Crystal & Space group & Functional & Remark & Crystal density [g/cm^3] \\
\hline
Sr3In4Sn4 & Immm & r2SCAN & elastically unstable & 5.84 \\